First-principles data

When FeTeSe in P213, #198 is calculated with DFT-HSE06, the calculated Eg (direct) is 0.34 eV.
We ran PBE+D3(BJ) on a sheet of MoVS3Te in Pm (1 layer) and found that its E_form is -0.7 eV per atom.